Calculated properties

R-3c NdAlO3(10-14) on Fd-3m Si(110) / r2SCAN+rVV10 / work per unit area to separate the interface into two free surfaces: 1.92 J m-2 / minimum interfacial distance: 1.75 Å / interface dipole Δ: -1.69 eV
Bi2MoO6(100) grown on Bi2Al4O9(100) / r2SCAN+rVV10 / work per unit area to separate the interface into two free surfaces: 0.558 J m-2 / minimum interfacial distance: 2.10 Å / interface dipole Δ: 0.585 eV
GeAsSe(001) grown on Sr3GeO(010) / r2SCAN+rVV10 / work per unit area to separate the interface into two free surfaces: 0.986 J m-2 / minimum interfacial distance: 2.90 Å / interface dipole Δ: 2.76 eV
bilayer VCl2 / r2SCAN+rVV10 / energy per unit area required to separate the layers: 0.204 J m-2 / shear stiffness: 12.8 GPa/nm / interlayer gap between outermost atomic planes: 3.026 Å
Pnma NiSi(001) on C2/m NbSb2(10-1) / r2SCAN+rVV10 / work per unit area to separate the interface into two free surfaces: 1.63 J m-2 / minimum interfacial distance: 2.40 Å / V_CPD: -0.315 eV
Tc(0001) grown on AgScO2(01-12) / r2SCAN+rVV10 (remark: this method failed a lab check: work of separation) / work per unit area to separate the interface into two free surfaces: 1.77 J m-2
Ba2ZnN2(110) grown on ZnSnP2(101) / r2SCAN+rVV10 / work per unit area to separate the interface into two free surfaces: 1.45 J m-2 / minimum interfacial distance: 1.78 Å / interface dipole Δ: -2.72 eV
C54-structured TiSi2(001)/CoAl(110) interface / r2SCAN+rVV10 / reversible work per unit area to separate the interface into two free surfaces: 3.77 J m-2 / W_ad (capped at 2γ_metal): 3.77 J m-2 / Young's contact angle: 66 degrees / interfacial distance: 1.94 Å
ScPt(110) grown on Ba2SnO4(001) / r2SCAN+rVV10 (remark: this method failed a lab check: work of separation) / work per unit area to separate the interface into two free surfaces: 1.02 J m-2
P6322 CaTa4O11(11-20) on F-43m SiGe(110) / r2SCAN+rVV10 / work per unit area to separate the interface into two free surfaces: 1.22 J m-2 / minimum interfacial distance: 1.66 Å / interface dipole Δ: -0.57 eV
P63mc ZnO(10-10) on C2/c LiTa3O8(010) / r2SCAN+rVV10 / work per unit area to separate the interface into two free surfaces: 2.07 J m-2 / minimum interfacial distance: 1.98 Å / interface dipole Δ: -0.49 eV
F-43m BP(111)B on P-3m1 SnSe2(0001) / r2SCAN+rVV10 / work per unit area to separate the interface into two free surfaces: 0.910 J m-2 / minimum interfacial distance: 2.10 Å / interface dipole Δ: -0.145 eV
Pmmn Ag3Sn(001) on R-3m RbHoSe2(10-14) / r2SCAN+rVV10 (remark: this method failed a lab check: work of separation) / work per unit area to separate the interface into two free surfaces: 0.65 J m-2
LiTaO3(10−10)/Ni(001) interface / r2SCAN+rVV10 (remark: this method failed a lab check: a work of adhesion's change between two substrates) / reversible work per unit area to separate the interface into two free surfaces: 1.50 J m-2 / W_ad (capped at 2γ_metal): 1.50 J m-2 / Young's contact angle: 119 degrees
I41/amd TiO2(101) on P2/c GdTaO4(010) / r2SCAN+rVV10 / work per unit area to separate the interface into two free surfaces: 1.18 J m-2 / minimum interfacial distance: 1.89 Å / interface dipole Δ: 0.0606 eV
P63/mmc Zr(10-11) on P63/mmc Al5C3N(0001), fit 2 / r2SCAN+rVV10 (remark: this method failed a lab check: work of separation) / work per unit area to separate the interface into two free surfaces: 2.69 J m-2